Calculated properties

With r2SCAN meta-GGA, we obtain for Y5Ru (C2/m) an elastic stiffness C44 of 26.7 GPa, an elastic stiffness C55 of 27.2 GPa, an elastic stiffness C66 of 25.4 GPa, an elastic stiffness C15 of -1.5 GPa, an elastic stiffness C25 of -6.6 GPa and an elastic stiffness C35 of 9.4 GPa.

With r2SCAN meta-GGA, we obtain for Mn2Np (Fd-3m, #227) an elastic stiffness C11 of 110 GPa, an elastic stiffness C12 of 44.9 GPa and an elastic stiffness C44 of 48.9 GPa.

Calculations on Ca5B3N6 (Im-3m, #229) with r2SCAN meta-GGA yield an elastic stiffness C11 of 195 GPa, an elastic stiffness C12 of 45.8 GPa and an elastic stiffness C44 of 31.4 GPa.

With r2SCAN meta-GGA, we obtain for hcp In (P63/mmc) an elastic stiffness C11 of 45.3 GPa, an elastic stiffness C12 of 41.3 GPa, an elastic stiffness C13 of 35.2 GPa, an elastic stiffness C33 of 51.6 GPa and an elastic stiffness C44 of -0.2 GPa.

Calculations on SnMnSe4 (P2/m, #10) with r2SCAN+rVV10 yield an elastic stiffness C11 of 110 GPa, an elastic stiffness C12 of 29.9 GPa, an elastic stiffness C13 of 17.5 GPa, an elastic stiffness C22 of 107 GPa, an elastic stiffness C23 of 12.9 GPa and an elastic stiffness C33 of 28.4 GPa.

With r2SCAN meta-GGA, we obtain for Zr2ON2 (P1, #1) an elastic stiffness C45 of 6.2 GPa, an elastic stiffness C46 of -0.4 GPa and an elastic stiffness C56 of -0.5 GPa.

With r2SCAN meta-GGA, we obtain for MoYB3 (P2_1/m, #11) an elastic stiffness C46 of 6.3 GPa.

Calculations on Zn2RhZr (Pmmn, #59) with r2SCAN meta-GGA yield an elastic stiffness C11 of 240 GPa, an elastic stiffness C12 of 109 GPa, an elastic stiffness C13 of 100 GPa, an elastic stiffness C22 of 196 GPa, an elastic stiffness C23 of 116 GPa and an elastic stiffness C33 of 185 GPa.

With r2SCAN meta-GGA, we obtain for cubic distrontium silicide (Fm-3m, #225) an elastic stiffness C11 of 70.1 GPa, an elastic stiffness C12 of 11.3 GPa and an elastic stiffness C44 of 15.1 GPa.

Calculations on Mn6O5F7 (P1, #1) with r2SCAN+U yield an elastic stiffness C45 of -14.6 GPa, an elastic stiffness C46 of -14.4 GPa and an elastic stiffness C56 of 17.0 GPa.

Calculations on MnRhZnGa (F-43m) with r2SCAN meta-GGA (remark: elastically unstable) yield an elastic stiffness C11 of 144 GPa, an elastic stiffness C12 of 153 GPa and an elastic stiffness C44 of 111 GPa.

With r2SCAN meta-GGA, we obtain for Cu3GeO4 (Pmn2_1, #31) an elastic stiffness C44 of 5.0 GPa, an elastic stiffness C55 of 14.5 GPa and an elastic stiffness C66 of 50.1 GPa.

Calculations on SrYAu2Ga4 (Amm2) with r2SCAN meta-GGA yield an elastic stiffness C44 of 39.5 GPa, an elastic stiffness C55 of 45.5 GPa and an elastic stiffness C66 of 63.3 GPa.

Calculations on C21H30CuF6Sb (R3) with r2SCAN+rVV10 yield an elastic stiffness C11 of 24.3 GPa, an elastic stiffness C12 of 10.4 GPa, an elastic stiffness C13 of 8.7 GPa, an elastic stiffness C33 of 22.5 GPa, an elastic stiffness C44 of 3.2 GPa and an elastic stiffness C14 of -0.1 GPa.

With r2SCAN meta-GGA, we obtain for TiNb4Ir5 (P4/mmm) an elastic stiffness C11 of 447 GPa, an elastic stiffness C12 of 141 GPa, an elastic stiffness C13 of 203 GPa, an elastic stiffness C33 of 445 GPa, an elastic stiffness C44 of 124 GPa and an elastic stiffness C66 of 57.8 GPa.

With r2SCAN meta-GGA, we obtain for Mg4RuPtGe2 (P-6m2) an elastic stiffness C11 of 217 GPa, an elastic stiffness C12 of 111 GPa, an elastic stiffness C13 of 39.6 GPa, an elastic stiffness C33 of 134 GPa and an elastic stiffness C44 of 57.0 GPa.

With r2SCAN meta-GGA, we obtain for Ir2TaGe2 (Pnnm, #58) an elastic stiffness C44 of 130 GPa, an elastic stiffness C55 of 93.4 GPa and an elastic stiffness C66 of 122 GPa.

Calculations on Ga2PdY8 (C2/m, #12) with r2SCAN meta-GGA yield an elastic stiffness C44 of 41.9 GPa, an elastic stiffness C55 of 16.2 GPa, an elastic stiffness C66 of 37.9 GPa, an elastic stiffness C15 of 5.7 GPa, an elastic stiffness C25 of -3.1 GPa and an elastic stiffness C35 of -7.9 GPa.

With r2SCAN meta-GGA, we obtain for Pt2NiIn (I4/mmm) an elastic stiffness C11 of 253 GPa, an elastic stiffness C12 of 161 GPa, an elastic stiffness C13 of 166 GPa, an elastic stiffness C33 of 260 GPa, an elastic stiffness C44 of 72.2 GPa and an elastic stiffness C66 of 97.9 GPa.

Calculations on Al2Sr2BaSb4 (C2/m, #12) with r2SCAN+rVV10 yield an elastic stiffness C44 of 13.4 GPa, an elastic stiffness C55 of 16.6 GPa, an elastic stiffness C66 of 18.8 GPa, an elastic stiffness C15 of 4.2 GPa, an elastic stiffness C25 of -1.2 GPa and an elastic stiffness C35 of 2.9 GPa.

With r2SCAN meta-GGA, we obtain for Ca3Mg7Ag4 (C2/m) an elastic stiffness C46 of 1.6 GPa.

Calculations on SnZn2Se4 (I-4, #82) with r2SCAN+rVV10 and r2SCAN yield an elastic stiffness C11 of 62.5 GPa, an elastic stiffness C12 of 37.4 GPa, an elastic stiffness C13 of 31.8 GPa, an elastic stiffness C33 of 61.9 GPa, an elastic stiffness C44 of 32.0 GPa and an elastic stiffness C66 of 38.6 GPa.

With r2SCAN meta-GGA, we obtain for AuCoLa2C (P4/mmm, #123) an elastic stiffness C11 of 168 GPa, an elastic stiffness C12 of 57.6 GPa, an elastic stiffness C13 of 36.2 GPa, an elastic stiffness C33 of 244 GPa, an elastic stiffness C44 of 22.8 GPa and an elastic stiffness C66 of 29.0 GPa.

Calculations on Ni8Sc3Y (P3m1, #156) with r2SCAN meta-GGA yield an elastic stiffness C11 of 230 GPa, an elastic stiffness C12 of 109 GPa, an elastic stiffness C13 of 99.3 GPa, an elastic stiffness C33 of 237 GPa, an elastic stiffness C44 of 46.3 GPa and an elastic stiffness C14 of 1.3 GPa.